La2Cu15Al2 (space group R-3m) by r²SCAN → London penetration depth without defects in r2SCAN, with any correction for spin-orbit coupling 65 nm, coherence length without defects in r2SCAN, with any correction for spin-orbit coupling 500 nm, product of λ and the phonons' mean square energy in r2SCAN, with any correction for spin-orbit coupling 125 meV², logarithmic mean energy of the phonons that couple in r2SCAN, with any correction for spin-orbit coupling 12.2 meV
indium gallium zinc oxide (space group P2/m), (Sn_In + N_O) complex, an ordered alloy by PBE0 (remark: N_O–Sn_In(+5) may not be converged) → transition level above valence band (+5/+1) 1.27 eV